Computed values

r²SCAN with HSE06 band edges predicts that N on O's site in La3GaO6 [Cmc21] (site 4a at 0 0.45 0.7, in the growth that favours it most) has a defect formation energy at mid-gap of 1.86 eV.
r²SCAN with HSE06 band edges predicts that a C substitutional on N (CN) in BaSi7N10 [Pc, #7] (under growth conditions most conducive to the defect, on the 2a site at (0.46, 0.46, 0.15)) (remark: further charges may be stable) has a defect formation energy at mid-gap of 1.36 eV.
r²SCAN with HSE06 band edges gives Mg on La's site in La2ScAlO6 [P21/c] (in the growth that favours it most) a defect formation energy at mid-gap of 0.69 eV.
r²SCAN with HSE06 band edges gives interstitial Se in Mg3SeS2 [Immm] (in the growth that favours it most) a defect formation energy at mid-gap of 2.52 eV.
r²SCAN+rVV10 with HSE06 band edges predicts that Sn on As's site in As2Se3 [P-1] (site 2i at 0.06 0.13 0.16, in the growth that favours it most) has a defect formation energy at mid-gap of 0.62 eV.
r²SCAN+rVV10 with HSE06 band edges gives a Nb substitutional on Sn (NbSn) in berndtite (tin disulfide) [P-3m1, #164] (growth conditions giving the lowest defect formation energy) a defect formation energy at mid-gap of 0.85 eV.
r²SCAN with HSE06 band edges predicts that H in an interstitial position (H(i)) in moissanite-6H (silicon carbide) (growth conditions giving the lowest defect formation energy) has a defect formation energy at mid-gap of 2.77 eV.
r²SCAN with HSE06 band edges predicts that interstitial O in AgSnO(PO4) [C2/c] (in equilibrium with the phases into which the crystal would decompose) (remark: further charges may be stable) has a defect formation energy at mid-gap of 3.21 eV.
r²SCAN with HSE06 band edges predicts that a Zr substitutional on Y (ZrY) in double perovskite barium yttrium tantalate [Fm-3m, #225] (growth conditions giving the lowest defect formation energy) (remark: The perfect crystal gains by a distortion that a defect or a carrier set off in another calculation, so it is probably unstable at 0 K, and these numbers are for the undistorted form) has a defect formation energy at mid-gap of -1.76 eV.
r²SCAN with HSE06 band edges gives C vacancy in Al4SiC4 [P63mc] (site 2b at 1/3 2/3 0.98, in the growth that favours it most) (remark: further charges may be stable) a defect formation energy at mid-gap of 1.07 eV.
r²SCAN with HSE06 band edges predicts that a native O interstitial (O(i)) in ordered Mg0.5Cd0.5O [Cm, #8] (growth conditions giving the lowest defect formation energy) has a defect formation energy at mid-gap of 2.40 eV.
r²SCAN+rVV10 with HSE06 band edges predicts that a Ba substitutional on Rb (BaRb) in ordered Cs0.4Rb0.6Br [C2/m, #12] (under growth conditions most conducive to the defect, on the 2a site at (0, 0, 0)) has a defect formation energy at mid-gap of -1.93 eV.